Calculated properties

Crystal  Symmetry  Theory  Remark  Result
In5AlN4As2  No. 8  PBEsol  -  cell volume 436.8 Å³; number of formula units Z 2; volume per atom 18.20 Å³
Nd2NiO4  I4/mmm  CHGNet 0.3.0 (machine-learned potential)  not the ground state  unit-cell volume (14 atoms) 184.7 Å³